{"formula": "rocksalt RbCl", "sg": "No. 225", "case": "holes", "xc": "HSE06 + spin-orbit coupling", "thermoelectric power at 600 K and a carrier density of 1e+18 cm⁻³ [μV/K]": 856, "thermoelectric power at 600 K and a carrier density of 1e+19 cm⁻³ [μV/K]": 658, "thermoelectric power at 600 K and a carrier density of 1e+20 cm⁻³ [μV/K]": 460, "thermoelectric power at 600 K and a carrier density of 1e+21 cm⁻³ [μV/K]": 268}
{"formula": "Pb₃Zr₂TiO₉", "sg": "No. 8", "case": "electrons", "xc": "HSE06 + spin-orbit coupling", "thermoelectric power at 600 K and a carrier density of 1e+18 cm⁻³ [μV/K]": -582, "thermoelectric power at 600 K and a carrier density of 1e+19 cm⁻³ [μV/K]": -385, "thermoelectric power at 600 K and a carrier density of 1e+20 cm⁻³ [μV/K]": -198, "thermoelectric power at 600 K and a carrier density of 1e+21 cm⁻³ [μV/K]": -58}